When LuCu6N8 [Fm-3m] (using the LuCu6O8 cell parameters) is calculated with DFT-r2SCAN, the density of electronic states g(E) within roughly 0.4 eV on either side of the Fermi level is 0.342 states/eV per atom, the spin polarization around the Fermi energy is -22.69 %, the isotropic shear modulus μ (Hill approximation) is 35.22 GPa, the modulus of elasticity (Hill average) is 97.19 GPa, the elastic constant C11 is 177.8 GPa and the elastic constant C12 is 113.2 GPa.

When Ag4InGa [Amm2] ((1+1) SL) is calculated with mBEEF, the density of electronic states g(E) within roughly 0.4 eV on either side of the Fermi level is 0.268 states/eV per atom.

When Ta2WVTe8 [P3m1] (-1.6% equibiaxial strain in (0001)) is calculated with rev-vdW-DF2 (remark: doubtful), the density of electronic states g(E) within roughly 0.4 eV on either side of the Fermi level is 0.610 states/eV per atom and the total energy per atom referenced to zero strain is 5.727 meV/atom.

We ran DFT-r2SCAN on Ta8Pt [Fmmm] and found that its density of electronic states g(E) within roughly 0.4 eV on either side of the Fermi level is 0.843 states/eV per atom.

We ran DFT (LDA) on Sn3TaTeSe7 [Pm] and found that its density of electronic states g(E) within roughly 0.4 eV on either side of the Fermi level is 0.384 states/eV per atom.

We ran DFT-r2SCAN on Bi2Rh [C2/m] (remark: doubtful) and found that its density of electronic states g(E) within roughly 0.4 eV on either side of the Fermi level is 0.677 states/eV per atom.

We ran DFT-PBEsol on a neutral missing As atom (VAs) in Rb2KAs [P6_3/mmc] (32-site supercell) and found that its density of electronic states g(E) within roughly 0.4 eV on either side of the Fermi level is 0.305 states/eV per atom.

When CaZn [Cmcm] is calculated with DFT-r2SCAN, the density of electronic states g(E) within roughly 0.4 eV on either side of the Fermi level is 0.719 states/eV per atom.